Simulation summary

| compound | space group | system | theory | remark | result |
|---|---|---|---|---|---|
| Nb2PtV | P4_2/mmc | - | DFT (r2SCAN) | - | C11 389 GPa; C12 131 GPa; C13 97.5 GPa; C33 386 GPa; C44 79.2 GPa; C66 76.2 GPa |
| Ta2O5–HfO2 glass (55 mol% Ta2O5, 45 mol% HfO2) | - | - | r²SCAN+rVV10 | a learned potential made the glass | electronic dielectric constant 4.31; static dielectric constant κ 20.2 |
| Cd2Te3Zn | Cc | (010) surface plane, d_slab = 13.5 Å | PET-OMat-S+D3(BJ) (machine-learned potential) | - | γ_surf 0.39 J m⁻² |
| BaRh2Sn | P6_3/mmc | -2% equibiaxial strain in (10-10) | DFT (r2SCAN) | - | c-axis length 10.97 Å; mass per unit volume 7.791 g/cc; average nearest-neighbor distance ⟨dNN⟩ 2.762 Å; shortest Ba–neighbor distance in the first coordination shell 3.133 Å; longest Ba–neighbour distance in the first coordination sphere 3.133 Å; strain perpendicular to the (10-10) plane 1.270 % |